Simulation summary

crystal  space group  method  Rh spin magnetic moment m_s [μB]
pyrite-type rhodium diselenide  Pa-3  SCAN  0.00